First-principles data

CdPdPtSn (Cmcm) | DFT (PBEsol) | volume of the unit cell (16 atoms) 283.4 Å³
CrO<sub>4</sub>Re (Cmmm) | r2SCAN+U | volume of the conventional unit cell (Z = 2) 125.5 Å³
S<sub>2</sub>Se<sub>2</sub>Te<sub>2</sub>Ti<sub>3</sub> (P3m1) | HSE06+D3(BJ) | unit-cell volume (Z = 1) 188.2 Å³
F<sub>4</sub>InK<sub>3</sub> (R3m) | hybrid DFT (HSE06) | cell volume V (hexagonal axes) 491.1 Å³ | number of atoms in the cell 24
AlAsInSb (Pmm2) | PET-OMAD-S+D3(BJ) (machine-learned potential) | unit-cell volume (4 atoms) 110.1 Å³
CuHSe (Ama2) | optB88-vdW | unit cell volume 185.5 Å³ | number of formula units Z 4 | volume per atom 15.46 Å³
CaO<sub>6</sub>Ru<sub>2</sub>Sr (I-42m) | MACE-MPA-0 (machine-learned potential) | unit cell volume (20 atoms) 243.9 Å³ | volume per atom 12.19 Å³
NpN (Fm-3m) | DFT (r2SCAN) (remark: doubtful) | unit cell volume (8 atoms) 121.7 Å³
WAs (P63mc) | DFT (r2SCAN) | unit cell volume 69.32 Å³ | number of atoms in the cell 4
LiF (Fm-3m) | SevenNet-0+D3(BJ) (machine-learned potential) | unit cell volume 64.28 Å³ | number of formula units Z 4
Sn3SeTe2 (P-3m1) | DFT (PBEsol) | volume of the unit cell (Z = 1) 176.5 Å³ | volume per atom 29.41 Å³
SrZn2O3 (Immm) | hybrid DFT (HSE06) | volume of the conventional unit cell (12 atoms) 148.4 Å³
Au<sub>2</sub>Ga<sub>2</sub>Ni (P3m1) | DFT (PBEsol) | conventional cell volume 81.63 Å³ | number of formula units Z 1
Fe<sub>2</sub>PSiSr (I4mm) | r2SCAN+rVV10 | unit cell volume (10 atoms) 162.0 Å³ | volume per atom 16.20 Å³
Au<sub>6</sub>BaSn<sub>2</sub> (P4/mmm) | DFT (r2SCAN) | unit cell volume 204.4 Å³ | number of atoms in the cell 9 | volume per atom 22.71 Å³
VMoN2 (P4/mmm) | PET-OMat-S (machine-learned potential) | conventional cell volume (4 atoms) 38.05 Å³
CaO<sub>2</sub>Sr (Pnma) | DFT (r2SCAN) | unit cell volume 252.6 Å³ | number of formula units Z 4
cubic double perovskite strontium aluminum tantalate | MACE-MPA-0 (machine-learned potential) | unit cell volume (Z = 4) 485.8 Å³ | volume per atom 12.15 Å³
HgZnSTe (R3m) | DFT (PBE) | volume of the unit cell (hexagonal axes) 673.3 Å³ | number of atoms in the cell 24
CuAlP2S6 (C2) | r2SCAN+rVV10 | volume of the unit cell 383.2 Å³ | number of atoms in the cell 20 | volume per atom 19.16 Å³
cadmium metasilicate (CdSiO<sub>3</sub>) (R32) | MACE-MPA-0 (machine-learned potential) | volume of the unit cell (hexagonal axes) 314.6 Å³ | number of atoms in the cell 30
LiNbO3-type lithium tantalate | hybrid DFT (HSE06) | unit cell volume (hexagonal axes) 315.0 Å³ | number of atoms in the cell 30
B<sub>4</sub>FePr (Pbam) | DFT (r2SCAN) | unit-cell volume (Z = 4) 253.9 Å³
CuZn10GaS12 (P3) | r2SCANh | unit cell volume 466.8 Å³ | number of formula units Z 1